Simulation summary

rhombohedral HfV3S6 [R-3] / HSE03 / unit cell volume (hexagonal axes): 1170 Å³ / number of atoms in the cell: 60
cesium silver antimony chloride double perovskite / vdW-DF-cx / unit cell volume (Z = 4): 1214 Å³ / volume per atom: 30.36 Å³
monoclinic vanadium(V) oxide [C2/m] / r2SCAN+D4 / unit cell volume (Z = 4): 353.9 Å³
monoclinic Ta5Bi [P2/m] / DFT-r2SCAN / unit cell volume: 113.5 Å³ / number of atoms in the cell: 6 / volume per atom: 18.92 Å³
chalcopyrite lithium indium selenide / r2SCAN+rVV10 / unit cell volume: 414.2 Å³ / number of atoms in the cell: 16
cubic strontium hexafluorogermanate [Fm-3m] / DFT-r2SCAN / unit cell volume: 595.0 Å³ / number of atoms in the cell: 32
Ba2SrCd2 [P-3m1] / DFT-HSE06 / unit cell volume (5 atoms): 221.0 Å³ / volume per atom: 44.19 Å³
tetragonal HfTiGe2O8 [I-4m2] / SevenNet-l3i5 (machine-learned potential) / unit cell volume (24 atoms): 271.6 Å³
monoclinic BaCdB2O5 [C2] / SCAN+rVV10 / unit cell volume: 242.2 Å³ / number of formula units Z: 2
tetragonal Ba2Mg4Ge3Si [P-4m2] / DFT-r2SCAN / unit cell volume: 245.9 Å³ / number of formula units Z: 1
rhombohedral barium orthoarsenate [R-3m] / DFT-r2SCAN / unit cell volume (hexagonal axes): 616.6 Å³ / number of formula units Z: 3 / volume per atom: 15.81 Å³
rhombohedral NbTaC2 [R-3m] / MACE-MPA-0 (machine-learned potential) / unit cell volume (hexagonal axes): 135.9 Å³ / number of formula units Z: 3
tetragonal BaSrCuO2Se [I4/mmm] / vdW-DF3-opt1 / unit cell volume: 449.0 Å³ / number of atoms in the cell: 24
orthorhombic TiMoAl4 [Amm2] / DFT-PBE / unit cell volume (12 atoms): 186.4 Å³ / volume per atom: 15.54 Å³
rhombohedral Al8P4SbAs3 [R3m] / SevenNet-l3i5 (machine-learned potential) / unit cell volume (hexagonal axes, 48 atoms): 1095 Å³
Ga2AlAsSb2 [P3m1] / DFT-r2SCAN / unit cell volume: 160.9 Å³ / number of atoms in the cell: 6
tetragonal SnGe2SiS8 [P-4] / DFT-r2SCAN / unit cell volume: 298.3 Å³ / number of formula units Z: 1
cubic Mn3Ga [Fm-3m] / SevenNet-l3i5 (machine-learned potential) / unit cell volume: 191.9 Å³ / number of atoms in the cell: 16
monoclinic HfPtS4 [C2/m] / vdW-DF-cx / unit cell volume (12 atoms): 240.4 Å³
ZrVRu2 [P4/mmm] / DFT-PBEsol / unit cell volume: 60.10 Å³ / number of atoms in the cell: 4
monoclinic C18H12 [C2/c] / DFT (LDA) / unit cell volume (Z = 4): 1036 Å³
trigonal La3NI3 [P-31m] / r2SCAN+rVV10 / unit cell volume: 458.9 Å³ / number of atoms in the cell: 14
rhombohedral MgAl2SiO6 [R-3] / DFT-r2SCAN / unit cell volume (hexagonal axes, 30 atoms): 266.9 Å³ / volume per atom: 8.898 Å³
tetragonal BaMgSn [P4/nmm] / rev-vdW-DF2 / unit cell volume (Z = 2): 195.5 Å³